Simulation summary

## Ba2Pd4In5 (Fmmm)
r²SCAN results
ρλ product along the least favorable axis: 22.0 ×10⁻¹⁶ Ω m²

## SrCeNi₂Ge₄ (Amm2)
r²SCAN results
ρλ product along the least favorable axis: 32.9 ×10⁻¹⁶ Ω m²

## Ni₉Al₂As (P4/mmm)
r²SCAN results
ρλ product along the least favorable axis: 89.8 ×10⁻¹⁶ Ω m²

## Sr₃Al₄Sn₂ (P6̄2m)
r²SCAN results
ρλ product along the least favorable axis: 32.7 ×10⁻¹⁶ Ω m²

## Pt₁₅AgZn₄ (P4/mmm)
r²SCAN results
ρλ product along the least favorable axis: 10.7 ×10⁻¹⁶ Ω m²

## Ca₄Ag₂Ga (R3̄m)
r²SCAN results
ρλ product along the least favorable axis: 26.8 ×10⁻¹⁶ Ω m²

## Ca₃GaSi₃ (Imm2)
r²SCAN results
ρλ product along the least favorable axis: 79.3 ×10⁻¹⁶ Ω m²

## MgZr₂Ni (P4mm)
r²SCAN results
ρλ product along the least favorable axis: 16.5 ×10⁻¹⁶ Ω m²

## Sr₂NiCuGa₂ (Ibam)
r²SCAN results
ρλ product along the least favorable axis: 36.3 ×10⁻¹⁶ Ω m²

## Mg₄Rh₂In₃ (C2/m)
r²SCAN results
ρλ product along the least favorable axis: 18.9 ×10⁻¹⁶ Ω m²

## YNi₂Al₂ (I4/mmm)
r²SCAN results
ρλ product along the least favorable axis: 16.2 ×10⁻¹⁶ Ω m²

## CaRhN (P4/mmm)
r²SCAN results
ρλ product along the least favorable axis: 47.8 ×10⁻¹⁶ Ω m²

## Pd₆Ga₂Al (P4₂/mnm)
r²SCAN results
ρλ product along the least favorable axis: 15.4 ×10⁻¹⁶ Ω m²

## Ti7Co6 (R-3m)
r²SCAN results
ρλ product along the least favorable axis: 38.4 ×10⁻¹⁶ Ω m²

## V₄W₅Cr (P4/mmm)
r²SCAN results
ρλ product along the least favorable axis: 10.5 ×10⁻¹⁶ Ω m²

## Y2ScGe2 (Immm)
r²SCAN results
ρλ product along the least favorable axis: 86.5 ×10⁻¹⁶ Ω m²